Compound & Symmetry & Case & Theory & Quasiparticle weight Z at the Fermi level by G0W0 from r2SCAN & Narrowing of the bands at the Fermi level by G0W0 from r2SCAN [%] & Occupied bandwidth by G0W0 from r2SCAN [eV] \\
\hline
Sr$_2$ZrNbO$_6$ & P2$_1$/c & start: r²SCAN & G0W0 from r²SCAN & 0.56 & 9 & 0.59 \\